tetragonal TaFe5Al4 (space group P4/mmm) / r²SCAN / atomic volume 12.8 Å³/atom
MgSb2Se4 (space group Cmc21) / r²SCAN+rVV10 / atomic volume 26.9 Å³/atom